Calculated properties

| Crystal | Symmetry | Functional | Remark | Total magnetic moment per atom [Bohr magnetons per atom] |
|---|---|---|---|---|
| cubic Y4FeGa6Ge6 | Im-3m | r2SCAN | - | 0.0 |
| cubic Mn2FeIn | F-43m | r²SCAN+rVV10 | not the ground state | 2.5 |
| monoclinic Cu2ZnSiTe2S2 | C2 | r2SCAN | - | 0.0 |
| CrMnPt2 | Pmmm | r2SCAN | - | 0.0 |